DFT results

hexagonal Ga₃CuSc₃Ge₂ (space group P-62m, No. 189) / DFT (r2SCAN) / Sc 3d contribution to N(E_F) in states per eV per Sc atom 0.69 / Cu 3d contribution to N(E_F) in states per eV per Cu atom 0.14 / Ga 4s contribution to N(E_F) in states per eV per Ga atom 0.057 / Ga 4p contribution to N(E_F) in states per eV per Ga atom 0.18 / Ge 4s contribution to N(E_F) in states per eV per Ge atom 0.018 / Ge 4p contribution to N(E_F) in states per eV per Ge atom 0.20
Yb2Pt (space group Pnma) / DFT (r2SCAN) / Yb 5d contribution to N(E_F) in states per eV per Yb atom 0.26 / Yb 4f contribution to N(E_F) in states per eV per Yb atom 0.62 / Pt 5d contribution to N(E_F) in states per eV per Pt atom 0.10
orthorhombic Pt₈Ti₂Si (space group Immm, No. 71) / DFT (r2SCAN) / Ti 3d contribution to N(E_F) in states per eV per Ti atom 0.23 / Pt 5d contribution to N(E_F) in states per eV per Pt atom 0.18 / Si 3p contribution to N(E_F) in states per eV per Si atom 0.082
tetragonal SnNb₂Ta (space group P4/mmm, No. 123) / DFT (r2SCAN) / Ta 5d contribution to N(E_F) in states per eV per Ta atom 0.49 / Nb 4d contribution to N(E_F) in states per eV per Nb atom 0.91 / Sn 5s contribution to N(E_F) in states per eV per Sn atom 0.029 / Sn 5p contribution to N(E_F) in states per eV per Sn atom 0.090
rhombohedral Co₂Np (space group R3m, No. 160) / DFT (r2SCAN) / Np 6d contribution to N(E_F) in states per eV per Np atom 0.26 / Np 5f contribution to N(E_F) in states per eV per Np atom 1.34 / Co 3d contribution to N(E_F) in states per eV per Co atom 0.94
orthorhombic CuSbSe₃ (space group Cmc2₁, No. 36) / r2SCAN+rVV10 / Cu 3d contribution to N(E_F) in states per eV per Cu atom 0.73 / Sb 5s contribution to N(E_F) in states per eV per Sb atom 0.17 / Sb 5p contribution to N(E_F) in states per eV per Sb atom 0.12 / Se 4p contribution to N(E_F) in states per eV per Se atom 0.80
orthorhombic Co₃Y₂Ge₅ (space group Ibam, No. 72) / DFT (r2SCAN) / Y 4d contribution to N(E_F) in states per eV per Y atom 0.48 / Co 3d contribution to N(E_F) in states per eV per Co atom 0.74 / Ge 4s contribution to N(E_F) in states per eV per Ge atom 0.029 / Ge 4p contribution to N(E_F) in states per eV per Ge atom 0.23
Ca2Cu5Si3 (space group Ibam) / DFT (r2SCAN) / Ca 3d contribution to N(E_F) in states per eV per Ca atom 0.35 / Cu 3d contribution to N(E_F) in states per eV per Cu atom 0.12 / Si 3p contribution to N(E_F) in states per eV per Si atom 0.49
trigonal Ca₂KCs₃F₉ (space group P-3m1, No. 164) / DFT (r2SCAN) / Ca 3d contribution to N(E_F) in states per eV per Ca atom 0.010 / F 2p contribution to N(E_F) in states per eV per F atom 1.62
hexagonal In₂La₆Sb (space group P-62m, No. 189) / DFT (r2SCAN) / La 5d contribution to N(E_F) in states per eV per La atom 0.81 / La 4f contribution to N(E_F) in states per eV per La atom 0.087 / In 5s contribution to N(E_F) in states per eV per In atom 0.019 / In 5p contribution to N(E_F) in states per eV per In atom 0.60 / Sb 5s contribution to N(E_F) in states per eV per Sb atom 0.023 / Sb 5p contribution to N(E_F) in states per eV per Sb atom 0.14
Hf2CuGe2 (space group C2/m) / DFT (r2SCAN) / Hf 5d contribution to N(E_F) in states per eV per Hf atom 0.65 / Cu 3d contribution to N(E_F) in states per eV per Cu atom 0.12 / Ge 4s contribution to N(E_F) in states per eV per Ge atom 0.012 / Ge 4p contribution to N(E_F) in states per eV per Ge atom 0.15
Y3Bi2S (space group P-3m1) / r2SCAN+rVV10 / Y 4d contribution to N(E_F) in states per eV per Y atom 0.45 / Bi 6s contribution to N(E_F) in states per eV per Bi atom 0.005 / Bi 6p contribution to N(E_F) in states per eV per Bi atom 0.11 / S 3p contribution to N(E_F) in states per eV per S atom 0.048
tetragonal SnScLa (space group I4/mmm, No. 139) / DFT (r2SCAN) / La 5d contribution to N(E_F) in states per eV per La atom 0.48 / La 4f contribution to N(E_F) in states per eV per La atom 0.041 / Sc 3d contribution to N(E_F) in states per eV per Sc atom 0.89 / Sn 5s contribution to N(E_F) in states per eV per Sn atom 0.005 / Sn 5p contribution to N(E_F) in states per eV per Sn atom 0.089
rhombohedral Cu₆Pd₁₂Se (space group R-3, No. 148) / DFT (r2SCAN) / Pd 4d contribution to N(E_F) in states per eV per Pd atom 1.00 / Cu 3d contribution to N(E_F) in states per eV per Cu atom 0.26 / Se 4p contribution to N(E_F) in states per eV per Se atom 0.57
tetragonal In₆Rh₄La (space group I-42m, No. 121) / DFT (r2SCAN) / La 5d contribution to N(E_F) in states per eV per La atom 0.50 / La 4f contribution to N(E_F) in states per eV per La atom 0.12 / Rh 4d contribution to N(E_F) in states per eV per Rh atom 0.42 / In 5s contribution to N(E_F) in states per eV per In atom 0.044 / In 5p contribution to N(E_F) in states per eV per In atom 0.48
Fe5ZnAl2 (space group I4/mmm) / DFT (r2SCAN) / Fe 3d contribution to N(E_F) in states per eV per Fe atom 1.02 / Zn 3d contribution to N(E_F) in states per eV per Zn atom 0.014 / Al 3p contribution to N(E_F) in states per eV per Al atom 0.27
Sc4Ru3Rh (space group I4/mmm) / DFT (r2SCAN) / Sc 3d contribution to N(E_F) in states per eV per Sc atom 0.41 / Ru 4d contribution to N(E_F) in states per eV per Ru atom 0.44 / Rh 4d contribution to N(E_F) in states per eV per Rh atom 0.20
triclinic BiCdSb (space group P1, No. 1) / r2SCAN+rVV10 / Cd 4d contribution to N(E_F) in states per eV per Cd atom 0.007 / Bi 6s contribution to N(E_F) in states per eV per Bi atom 0.026 / Bi 6p contribution to N(E_F) in states per eV per Bi atom 0.46 / Sb 5s contribution to N(E_F) in states per eV per Sb atom 0.037 / Sb 5p contribution to N(E_F) in states per eV per Sb atom 0.37
BaRhBN (space group P4/nmm) / DFT (r2SCAN) / Ba 5d contribution to N(E_F) in states per eV per Ba atom 0.10 / Rh 4d contribution to N(E_F) in states per eV per Rh atom 1.26 / B 2p contribution to N(E_F) in states per eV per B atom 0.079 / N 2p contribution to N(E_F) in states per eV per N atom 0.50
monoclinic HfYCa₂P₄ (space group P2/m, No. 10) / DFT (r2SCAN) / Ca 3d contribution to N(E_F) in states per eV per Ca atom 0.15 / Y 4d contribution to N(E_F) in states per eV per Y atom 0.14 / Hf 5d contribution to N(E_F) in states per eV per Hf atom 0.12 / P 3p contribution to N(E_F) in states per eV per P atom 0.51
hexagonal Re₄Zr₉P (space group P6₃/mmc, No. 194) / DFT (r2SCAN) / Zr 4d contribution to N(E_F) in states per eV per Zr atom 1.01 / Re 5d contribution to N(E_F) in states per eV per Re atom 0.54 / P 3p contribution to N(E_F) in states per eV per P atom 0.067
Sm3Co3Ga (space group Cmcm) / DFT (r2SCAN) / Sm 5d contribution to N(E_F) in states per eV per Sm atom 0.59 / Co 3d contribution to N(E_F) in states per eV per Co atom 0.58 / Ga 4s contribution to N(E_F) in states per eV per Ga atom 0.034 / Ga 4p contribution to N(E_F) in states per eV per Ga atom 0.53
tetragonal Sn₄Au₂Ba (space group P4₂/mnm, No. 136) / DFT (r2SCAN) / Ba 5d contribution to N(E_F) in states per eV per Ba atom 0.57 / Au 5d contribution to N(E_F) in states per eV per Au atom 0.075 / Sn 5s contribution to N(E_F) in states per eV per Sn atom 0.072 / Sn 5p contribution to N(E_F) in states per eV per Sn atom 0.48
ZrTi3Zn4 (space group P4/mmm) / DFT (r2SCAN) / Zr 4d contribution to N(E_F) in states per eV per Zr atom 0.33 / Ti 3d contribution to N(E_F) in states per eV per Ti atom 0.38 / Zn 3d contribution to N(E_F) in states per eV per Zn atom 0.006
tetragonal MoTa₄As₄ (space group I4/m, No. 87) / DFT (r2SCAN) / Ta 5d contribution to N(E_F) in states per eV per Ta atom 0.48 / Mo 4d contribution to N(E_F) in states per eV per Mo atom 0.29 / As 4s contribution to N(E_F) in states per eV per As atom 0.006 / As 4p contribution to N(E_F) in states per eV per As atom 0.092
tetragonal Mo₄V₅Ta (space group P4/mmm, No. 123) / DFT (r2SCAN) / Ta 5d contribution to N(E_F) in states per eV per Ta atom 0.87 / V 3d contribution to N(E_F) in states per eV per V atom 0.95 / Mo 4d contribution to N(E_F) in states per eV per Mo atom 0.57
monoclinic Ru₂TaTe₆ (space group C2/m, No. 12) / r2SCAN+rVV10 / Ru 4d contribution to N(E_F) in states per eV per Ru atom 0.88 / Ta 5d contribution to N(E_F) in states per eV per Ta atom 0.76 / Te 5s contribution to N(E_F) in states per eV per Te atom 0.009 / Te 5p contribution to N(E_F) in states per eV per Te atom 0.43
orthorhombic SnIn₂Pd₂RhLa₃ (space group Amm2, No. 38) / DFT (r2SCAN) / La 5d contribution to N(E_F) in states per eV per La atom 0.83 / La 4f contribution to N(E_F) in states per eV per La atom 0.12 / Rh 4d contribution to N(E_F) in states per eV per Rh atom 0.57 / Pd 4d contribution to N(E_F) in states per eV per Pd atom 0.14 / In 5s contribution to N(E_F) in states per eV per In atom 0.030 / In 5p contribution to N(E_F) in states per eV per In atom 0.70
orthorhombic Ga₂Au₉Sr₃ (space group Immm, No. 71) / DFT (r2SCAN) / Sr 4d contribution to N(E_F) in states per eV per Sr atom 0.34 / Au 5d contribution to N(E_F) in states per eV per Au atom 0.079 / Ga 4s contribution to N(E_F) in states per eV per Ga atom 0.10 / Ga 4p contribution to N(E_F) in states per eV per Ga atom 0.61
hexagonal Al₃Pd₂Eu (space group P6/mmm, No. 191) / DFT (r2SCAN) / Eu 5d contribution to N(E_F) in states per eV per Eu atom 0.51 / Eu 4f contribution to N(E_F) in states per eV per Eu atom 2.21 / Pd 4d contribution to N(E_F) in states per eV per Pd atom 0.16 / Al 3p contribution to N(E_F) in states per eV per Al atom 0.35
NaCl-type YTe / r2SCAN+rVV10 / Y 4d contribution to N(E_F) in states per eV per Y atom 0.93 / Te 5s contribution to N(E_F) in states per eV per Te atom 0.010 / Te 5p contribution to N(E_F) in states per eV per Te atom 0.082
tetragonal CuFe₂Ti₃ (space group P4/mmm, No. 123) / DFT (r2SCAN) / Ti 3d contribution to N(E_F) in states per eV per Ti atom 0.77 / Fe 3d contribution to N(E_F) in states per eV per Fe atom 0.50 / Cu 3d contribution to N(E_F) in states per eV per Cu atom 0.22